With r2SCAN, we obtain for InCa4O5 (space group I4/m) an unscreened plasma energy of the conduction electrons of 2.22 eV, a lowest bare plasma energy over all polarisations of 0.62 eV, a lowest bulk plasmon energy of 1.86 eV, an interband absorption edge of 3.80 eV, a width of the transparency window above the plasmon of 1.94 eV and an absorptance averaged over the solar spectrum in the opaque limit of 74 %. With r2SCAN+rVV10, we obtain for Pm-3m VTc(110) on P63/mmc Ru(10-10), fit 4 a W_sep of 5.89 J m⁻², a shortest nearest-neighbor distance across the interface of 2.20 Å and a ΔΦ (VTc relative to Ru) of -0.132 eV. With r2SCAN+rVV10, we obtain for Fm-3m Au(110) on P21 Te2O5(100), fit 4 a shortest nearest-neighbor distance across the interface of 2.07 Å and an interface dipole of -2.30 eV. Calculations on Ag2Sc (space group I4/mmm) with BEEF-vdW yield a formation energy from the elements of -0.27 eV per atom. Calculations on electrons in Ga2GeTe (space group I-42d) with r2SCAN+SOC (remark: The undoped crystal's own electrons and holes change the coefficient by 10 μV/K or more up to 10¹⁸ per cm³ at 900 K, and the second set's often at heavier doping and lower temperature too. Those values hang on the gap, and on giving electrons and holes the same relaxation time. r2SCAN usually makes a gap too narrow. HSE06 gives these bands a gap of 1.00 eV) yield a 300 K Seebeck coefficient when doped to 1e+18 carriers per cubic centimeter of -160 μV/K, a 300 K Seebeck coefficient when doped to 1e+19 carriers per cubic centimeter of -152 μV/K and a 300 K Seebeck coefficient when doped to 1e+20 carriers per cubic centimeter of -86 μV/K. Calculations on Ni4Y3Ge2Si2 (space group Immm) with r2SCAN yield a reflectance at 450 nm of 47 %, a reflectance at 550 nm of 45 %, a reflectance at 633 nm of 47 % and a reflectance at 650 nm of 48 %. Calculations on SrZn3Sb3 (space group R-3) with r2SCAN+rVV10 yield an average Bader charge of Sr of 1.41 e, an average Bader charge of Zn of 0.31 e and an average Bader charge of Sb of -0.78 e. With r2SCAN+SOC, we obtain for ordered Hg0.5Zn0.5Te (space group Cm) (remark: The undoped crystal's own electrons and holes change the coefficient by 10 μV/K or more up to 10¹⁸ per cm³ at 600 K and up to 10¹⁹ at 900 K, and the second set's often at heavier doping and lower temperature too. Those values, of which some even have their sign reversed, hang on the gap, and on giving electrons and holes the same relaxation time. r2SCAN usually makes a gap too narrow. HSE06 gives these bands a gap of 0.72 eV) an intrinsic Seebeck coefficient along the least conductive principal axis at 300 K of -453 μV/K, an intrinsic Seebeck coefficient along the least conductive principal axis at 600 K of -224 μV/K and an intrinsic Seebeck coefficient along the least conductive principal axis at 900 K of -153 μV/K. Calculations on holes in TaAlBaO5 (space group C2/c) with HSE06+SOC yield a 900 K Seebeck coefficient when doped to 1e+18 carriers per cubic centimeter of 817 μV/K, a 900 K Seebeck coefficient when doped to 1e+19 carriers per cubic centimeter of 618 μV/K, a 900 K Seebeck coefficient when doped to 1e+20 carriers per cubic centimeter of 420 μV/K and a 900 K Seebeck coefficient when doped to 1e+21 carriers per cubic centimeter of 223 μV/K. Calculations on holes in WYB4 (space group Pbam) with HSE06+SOC yield a maximum S²σ/τ at 300 K of 13 ×10¹⁰ W/(m K² s), a maximum S²σ/τ at 600 K of 26 ×10¹⁰ W/(m K² s) and a maximum S²σ/τ at 900 K of 39 ×10¹⁰ W/(m K² s). With r2SCAN+SOC, we obtain for Y2Se3 (space group Fddd) a thermopower S (undoped, a direction, 900 K) of -376 μV/K, an intrinsic b-axis thermopower at 900 K of -362 μV/K and a c-axis Seebeck coefficient α_c (undoped, T = 900 K) of -315 μV/K. Calculations on PmP2O6Br (space group P-1) with r2SCAN+rVV10 yield a ρ of 4.52 g/cm^3 and an E_compound − E_competing phases of 21 meV/atom. Calculations on PaPdS3 (space group P21/c) with r2SCAN yield a net spin moment of 0.00 Bohr magnetons per atom. Calculations on IrKCsF6 (space group P312) with HSE06 yield a calculated band gap E_g of 2.19 eV. Calculations on Zn4Mg7La3 (space group C2/m) with r2SCAN yield an average Bader charge of La of 1.16 e, an average Bader charge of Mg of 0.97 e and an average Bader charge of Zn of -2.57 e. With r2SCAN, we obtain for ReNbTaB4 (space group Imm2) a ρ of 11.83 g/cm^3, an E_compound − E_competing phases of 274 meV/atom, a cohesive energy of 7.10 eV per atom and a D(E_F) of 0.35 per eV per atom. With PBEsol+SOC, we obtain for Ag3Cu (space group Pm-3m) a formation energy from the elements of 0.07 eV per atom. With r2SCAN, we obtain for Ta2TeSe2 (space group P21/m) a stiffness coefficient c46 of 10.6 GPa. Calculations on a film of tetragonal ZrSiS(001) on antiperovskite Sr3BiN(110) with r2SCAN+rVV10 (remark: this method failed a lab check: work of separation) yield a W_sep of 0.74 J m⁻². Calculations on Pd2FeSe2 (space group Ibam) (double counting: fixed, bands: pbesol, kelvin: 600) with PBEsol+DMFT at 600 K with a fixed double counting, paramagnetic yield an E_g (DMFT, paramagnetic) of 0.0 eV, a DMFT mass renormalization of 2.72, a DMFT Sommerfeld coefficient C_el/T per formula unit of 21.2 mJ/(mol K²), a largest screened local moment along one axis from paramagnetic DMFT of 1.39 μB and a largest DMFT instantaneous on-site magnetic moment (z component) of 2.24 μB. Calculations on Hf3Fe4Ge4 (space group Immm) with r2SCAN yield an absolute value of the spin moment μ_S at the Fe site (SOC included) of 2.39 μB. With r2SCAN, we obtain for a neutral magnesium-site vacancy in CuMgP (space group Pnma) (Mg-rich chemical potentials) a defect formation enthalpy ΔH_f of 1.01 eV. Calculations on Y6As3PSe2 (space group C2/m) with r2SCAN yield a mean Y Bader volume of 15.6 Å^3, a mean As Bader volume of 33.1 Å^3, a mean P Bader volume of 32.1 Å^3 and a mean Se Bader volume of 32.2 Å^3. With PBEsol, we obtain for Y3C2 (space group P-3m1) a formation energy from the elements of -0.33 eV per atom.